- Sr2MnTiO6 (P4/mmm): PBEsol cell volume V (10 atoms) 112.1 Å³, volume per atom 11.21 Å³
- AlYF6 (R-3): r2SCAN+rVV10 cell volume V (hexagonal axes, 24 atoms) 317.0 Å³, volume per atom 13.21 Å³